When Ba$_{3}$MoN$_{4}$ in Pbca is calculated with DFT (r2SCAN), the B$_{0}$ is 50 GPa.

We ran r2SCAN with HSE06 band edges on $\mathrm{V_{Sb}}$ in Nb$_{3}$Sb$_{2}$Te$_{5}$ in I$\bar{4}$3m and found that its trap level E$_{t}$ − E$_{v}$ (+1/0) is 0.60 eV, its trap depth E$_{c}$ − E$_{t}$ (+1/0) is 0.64 eV, its trap level E$_{t}$ − E$_{v}$ (0/−1) is 0.68 eV, its trap depth E$_{c}$ − E$_{t}$ (0/−1) is 0.57 eV, its trap level E$_{t}$ − E$_{v}$ (−1/−2) is 0.87 eV and its trap depth E$_{c}$ − E$_{t}$ (−1/−2) is 0.38 eV.

We ran PBEsol + SOC on CaPb$_{3}$ in Pm$\bar{3}$m and found that its unscreened plasma energy ħω_pl is 3.5 eV, its rms electron speed at E$_{F}$ is 0.70 ×10⁶ m/s, its sum of the spin-up and spin-down DOS at the Fermi energy is 0.27 per eV per atom, its electron-phonon coupling strength is 0.42, its transport e-ph coupling strength (λ$_{tr}$) is 0.43 and its phonon energy at 50% of the integrated transport EPC strength λ$_{tr}$ is 6.8 meV.

We ran r2SCANh on Mo2O3 in Pbcn and found that its theoretical lowest direct bandgap is 1.68 eV and its mass per unit volume is 7.51 g/cm³.

We ran mBEEF on Sr$_{2}$CoZnO$_{2}$Se$_{2}$ in P3m1 and found that its maximum spin magnetic moment on a single atom is 2.473 μ_B.

We ran DFT (r2SCAN) on Fr$_{2}$ZnF$_{6}$ in Fm$\bar{3}$m and found that its EFG tensor eigenvalue V$_{zz}$ for Fr is 0.006 ×10²¹ V/m², its EFG asymmetry parameter η at the Fr site is 0.00, its EFG tensor eigenvalue V$_{zz}$ for Zn is 0.00 ×10²¹ V/m², its EFG tensor eigenvalue V$_{zz}$ for F is 20.9 ×10²¹ V/m² and its EFG asymmetry parameter η at the F site is 0.00.

We ran MS-PBEl on CrGeO$_{3}$ in Pmma (NM calculation) (remark: doubtful: it includes the strain energy of another functional's geometry) and found that its energy referenced to the state obtained from a ferromagnetic (FM) initial guess is 1609 meV per Cr atom.

When BaMg$_{3}$GeN$_{4}$ in Cm is calculated with r2SCAN shifted to the HSE06 gap, the long-wavelength index of refraction is 2.28, the high-frequency dielectric constant ε$_{∞}$ is 5.18, the refractive index at 589 nm is 2.40, the long-wavelength refractive-index anisotropy is 0.017, the birefringence value (Δn) at λ = 589 nm is 0.043 and the E$_{onset}$ (direct absorption, α = 1/μm) is 2.85 eV.

When $\mathrm{V_{Fe}}^{0}$ in NbFeGe in Amm2 (in the iron-rich limit, 4e position at fractional coordinates 0.5, 0.13, 0.71) is calculated with DFT (r2SCAN), the ΔE$_{f}$ without atomic relaxation is 1.21 eV and the ΔM$_{tot}$ is 2.9 μ_B.

We ran DFT (r2SCAN) on $\mathrm{V_{Mn}}^{0}$ in Mn$_{7}$Ni$_{8}$Al$_{5}$ in P4/mmm (at the Mn-rich extreme) and found that its defect formation enthalpy ΔH$_{f}$ is 1.37 eV.

We ran r2SCAN+rVV10 on In$_{2}$Te$_{2}$S in Imm2 (temperature: 600 K) and found that its cubic anharmonic force as a percentage of the harmonic force at classical thermal displacements is 28, its 4ph percentage of the scattering rate of heat-carrying modes is 32 and its percent of lattice heat conduction due to interband phonon tunneling is 6.

When SrAg(SO$_{4}$)$_{2}$ in P$\bar{1}$ is calculated with DFT (r2SCAN), the Bader volume averaged over Ag sites is 15.5 Å3, the Bader volume averaged over Sr sites is 16.9 Å3, the Bader volume averaged over S sites is 3.5 Å3 and the Bader volume averaged over O sites is 14.0 Å3.